Calculated properties

crystal, symmetry, system, theory, E_vac − E_VBM [eV]
C12H10O2PbS2, P21/c, "(101) surface, ending in H over half a plane of H4C2O2, 2 C and H, from the bulk band edges", r2SCAN+rVV10, 5.07